Simulation summary

| Crystal | Space group | System | Functional | Remark | Result |
|---|---|---|---|---|---|
| Cd2Ba3As4 | C2/m, monoclinic | - | r2SCAN+rVV10 | - | solar absorptance at zero transmittance 66 %; luminous transmittance T_lum for a 10 nm thin film 36 %; bandwidth of hyperbolic dispersion 0.02 eV; mean interband ε″ (800–2500 nm) 1.2 |
| Bi2SeO6 | Ccce, orthorhombic | - | MACE-MPA-0 (machine-learned potential) | - | average volume per atom 14.4 Å³/atom |
| ordered SrTe0.2Se0.8 | I4/m, tetragonal | at T = 600 K | r2SCAN+rVV10 | - | phonon thermal conductivity 3.5 W/m-K; isotopically pure lattice thermal conductivity 3.6 W/m-K; lattice thermal conductivity including grain-boundary scattering (100 nm grains) 2.7 W/m-K; thermal diffusivity α (lattice only) 2.7 mm²/s; C_V 1.30 MJ/(m³ K); heat-capacity-weighted mean anharmonic linewidth relative to frequency (%) 2.3 |
| C9H11NO3S | P21/m | - | r2SCAN+rVV10 shifted to the HSE06 gap | - | static refractive index n(0) 1.75; electronic part of the relative permittivity (ε_el) 3.06; RI at 589 nm 1.80; birefringence Δn at long wavelengths 0.346; birefringence value (Δn) at λ = 589 nm 0.410; Abbe number 18 |
| AgIn5S8 | P-42m | - | r2SCAN+rVV10 | - | K/G 2.24; longitudinal elastic wave velocity (v_l) 3.53 km s⁻¹; v_t 1.87 km s⁻¹; average elastic wave velocity v_m 2.09 km s⁻¹; Debye temperature (Θ_D) 212 K; κ_L,min 0.47 W/m-K |
| Y2Co3Si5 | C2/c | (010) surface, ending in Si over Si and Y2Co2 | r2SCAN | - | local magnetic moment of the topmost Co atoms 0.11 μB |
| Ba8RhAu2Ga | Cmmm | - | r2SCAN | - | real permittivity ε′ at 633 nm -6.7; imaginary part of the dielectric constant at a wavelength of 633 nm 11 |
| Cr2Ti3C2N3 | I4mm, tetragonal | at a pressure of 8 GPa | r2SCAN | doubtful | average volume per atom 9.2 Å³/atom |
| Zn3Ni2Sc2 | C2/m, monoclinic | - | r2SCAN | - | ħω_p (intraband, unscreened) 4.42 eV; minimum unscreened plasma energy over polarizations 2.94 eV; lowest plasmon frequency 12.92 eV; LSPR quality factor −ε′/ε″ (λ = 633 nm) 0.40; solar absorptance at zero transmittance 36 %; luminous transmittance T_lum for a 10 nm thin film 27 % |
| NpSeI | Pmmn, orthorhombic | - | r2SCAN+rVV10 | - | average volume per atom 37.7 Å³/atom |
| RuNiMgSi | F-43m, cubic | - | r2SCAN | - | interband contribution to ε_2 at 0.5 eV 46; interband contribution to ε_2 at 0.75 eV 34; interband contribution to ε_2 at 1 eV 27; interband contribution to ε_2 at 1.25 eV 24; interband contribution to ε_2 at 1.5 eV 21; interband contribution to ε_2 at 2 eV 15 |
| C16H15NO3S2 | P-1 | O vacancy, site 2i at 0.31 0.59 0.28 | r2SCAN+rVV10 with HSE06 band edges | - | photoluminescence linewidth at room temperature for recombination of a valence-band hole with the defect in charge state -1 0.66 eV |
| MgAgAs-type NiErSb | - | at T = 600 K | r2SCAN | - | 50% quantile of the κ_L-weighted phonon frequency distribution 67 cm⁻¹; 90% quantile of the κ_L-weighted phonon frequency distribution 146 cm⁻¹ |
| V3Ag2SeS6 | Amm2, orthorhombic | - | r2SCAN | - | volumetric mass density 5.01 g/cm^3 |
| Sr2BiSbO6 | C2/m | holes | HSE06 + SOC | - | max. power factor/τ (T = 300 K) 15 ×10¹⁰ W/(m K² s); max. power factor/τ (T = 600 K) 33 ×10¹⁰ W/(m K² s); max. power factor/τ (T = 900 K) 47 ×10¹⁰ W/(m K² s) |
| non-crystalline Sb24Se76 | - | - | r2SCAN+rVV10 | a learned potential made the glass | specific mass 4.84 g/cm^3 |